Within DFT-r2SCAN, Ca2InVO6 (space group P21/c) is found to have an In quadrupolar coupling constant C_Q (absolute value) of 37.3 MHz, an In NQR frequency ν_NQR (highest line) of 6.14 MHz, a main component V_zz of the EFG tensor at V of 0.72 ×10²¹ V/m², a (V_xx − V_yy)/V_zz at the V site of 0.93, a V quadrupolar coupling constant C_Q (absolute value) of 0.906 MHz and a V NQR frequency ν_NQR (highest line) of 0.176 MHz.

Within DFT-r2SCAN, hexagonal YMgTl (space group P-62m) is found to have a reflectance at 450 nm of 56 %, a reflectance at 550 nm of 59 %, a reflectance at 633 nm of 59 % and a reflectance at 650 nm of 59 %.

hexagonal VMoRh₆ (space group P-6m2) was studied in DFT-r2SCAN, where its ε_1 at 633 nm equals 7.2 and its absorptive part ε_2 of the complex permittivity for 633 nm light equals 64.

Within DFT-r2SCAN, orthorhombic Mg₁₄ZrCu (space group Amm2) is found to have a reflectance at 450 nm of 78 %, a reflectance at 550 nm of 78 %, a reflectance at 633 nm of 79 % and a reflectance at 650 nm of 79 %.